Calculations on Ba3InS4Cl (space group I4/mcm) with optB88-vdW yield a conventional cell volume (36 atoms) of 1013 Å³.
Calculations on Sn4C2AsSe (space group Amm2) with r2SCAN yield a conventional cell volume of 300.4 Å³ and a number of atoms in the cell of 16.
Calculations on CaEr2O4 (space group Pnma) with r2SCAN yield a conventional cell volume (28 atoms) of 375.5 Å³.
With PBE+D3(BJ), we obtain for ZnSnO2 (space group P4/nmm) a conventional cell volume (Z = 2) of 118.7 Å³ and a volume per atom of 14.84 Å³.